Calculated properties

compound  space group  method  result
Na3MgCo2O6  C2  r²SCAN+U  m*_DOS (electrons) 7.2 m_0; conduction-band effective DOS at 300 K 4.8e+20 per cm³; energy distance to the next-lowest conduction band with the same spin orientation 0.03 eV; effective mass (holes) 4.8 m_0; valence-band density-of-states effective mass 7.0 m_0; hole effective density of states (Nv) at 300 K 4.6e+20 per cm³
cubic LiCaIrH₆  F4̄3m, no. 216  r2SCAN meta-GGA  m*_DOS (electrons) 1.1 m_0; conduction-band effective DOS at 300 K 2.8e+19 per cm³; splitting between the lowest and second-lowest conduction bands 2.78 eV; effective mass (holes) 18 m_0; energy separation between the two highest valence bands 0.00 eV
C12H16OSe2  P-1  r²SCAN+rVV10  m*_DOS (electrons) 5.1 m_0; conduction-band effective DOS at 300 K 2.9e+20 per cm³; splitting between the lowest and second-lowest conduction bands 0.01 eV; effective mass (holes) 5.3 m_0; valence-band density-of-states effective mass 4.5 m_0; hole effective density of states (Nv) at 300 K 2.4e+20 per cm³
Tl2Mn2VSe4  C2/m  r2SCAN meta-GGA  m*_DOS (electrons) 1.5 m_0; conduction-band effective DOS at 300 K 4.7e+19 per cm³; energy distance to the next-lowest conduction band with the same spin orientation 0.07 eV; effective mass (holes) 4.7 m_0; valence-band density-of-states effective mass 5.6 m_0; hole effective density of states (Nv) at 300 K 3.4e+20 per cm³
rhombohedral MnReF₆  R3̄, no. 148  r²SCAN+U  m*_DOS (electrons) 13 m_0; conduction-band effective DOS at 300 K 1.2e+21 per cm³; energy distance to the next-lowest conduction band with the same spin orientation 0.01 eV; separation between the spin-up and spin-down conduction band minima 1.47 eV; effective mass (holes) 20 m_0; valence-band density-of-states effective mass 22 m_0
BaFeBr4  I4122  r²SCAN+U+rVV10  m*_DOS (electrons) 11 m_0; conduction-band effective DOS at 300 K 9.4e+20 per cm³; energy distance to the next-lowest conduction band with the same spin orientation 0.21 eV; effective mass (holes) 13 m_0; valence-band density-of-states effective mass 10 m_0; hole effective density of states (Nv) at 300 K 8.1e+20 per cm³
CsBiZn2Cl8  R-3  r²SCAN+rVV10  m*_DOS (electrons) 1.0 m_0; conduction-band effective DOS at 300 K 2.7e+19 per cm³; splitting between the lowest and second-lowest conduction bands 0.25 eV; effective mass (holes) 11 m_0; valence-band density-of-states effective mass 14 m_0; hole effective density of states (Nv) at 300 K 1.3e+21 per cm³
cubic K₂ZnNiF₆  Fm3̄m, no. 225  r²SCAN+U  m*_DOS (electrons) 4.3 m_0; conduction-band effective DOS at 300 K 2.3e+20 per cm³; energy distance to the next-lowest conduction band with the same spin orientation 0.22 eV; effective mass (holes) 1.2 m_0; valence-band density-of-states effective mass 2.6 m_0; hole effective density of states (Nv) at 300 K 1.1e+20 per cm³